Simulation summary

* Na4CeSc3Se8 (R-3m): DFT (r2SCAN) unit cell volume (hexagonal axes) 1165 Å³, number of formula units Z 3
* MnFe3Pt2Pd2 (Pmmm): DFT (PBEsol) unit cell volume 108.0 Å³, number of formula units Z 1
* zirconium tin carbide MAX phase (No. 194): MACE-MPA-0 (machine-learned potential) volume of the conventional unit cell 143.5 Å³, number of formula units Z 2
* monoclinic NaDyTi2O6 (sodium dysprosium titanium oxide) (No. 11): DFT (r2SCAN) unit cell volume (Z = 4) 438.0 Å³
* monoclinic WMoO6 (tungsten molybdenum oxide) (No. 11): DFT (PBEsol) volume of the unit cell 223.0 Å³, number of formula units Z 2
* RbAgF2 (R-3m): PET-MAD-S 1.6+D3(BJ) (machine-learned potential) volume of the unit cell (hexagonal axes, Z = 3) 284.0 Å³, volume per atom 23.67 Å³
* monoclinic Fe-Co-Ni compound FeCo2Ni (No. 10): DFT (PBEsol) volume of the unit cell 42.33 Å³, number of atoms in the cell 4
* tetragonal Ti2IrGe2 (titanium iridium germanide) (No. 128): DFT (r2SCAN) unit cell volume (Z = 4) 305.3 Å³, volume per atom 15.27 Å³
* coloradoite (mercury(II) telluride): DFT (PBEsol) cell volume 276.9 Å³, number of atoms in the cell 8
* orthorhombic Sc5Si2Te (No. 63): r²SCAN+rVV10 volume of the conventional unit cell (Z = 4) 654.1 Å³
* orthorhombic Hf2Ti2CN2 (No. 44): r²SCAN+SOC unit cell volume (14 atoms) 173.2 Å³
* tetragonal Na2ScH5 (sodium scandium hydride) (No. 123): r²SCAN0 cell volume (8 atoms) 127.3 Å³
* CdHgAs4 (F222): DFT (PBEsol) unit cell volume (24 atoms) 600.3 Å³, volume per atom 25.01 Å³
* monoclinic Pb2Bi2Fe2ZrTiO12 (No. 5): MACE-MPA-0 (machine-learned potential) (remark: not the ground state) unit-cell volume (40 atoms) 590.7 Å³
* monoclinic Rb2HOCl (No. 11): r²SCAN+D3(BJ)-ATM cell volume (Z = 2) 236.6 Å³
* HfCo2Sn (P42/mmc): DFT (PBEsol) unit cell volume 237.6 Å³, number of formula units Z 4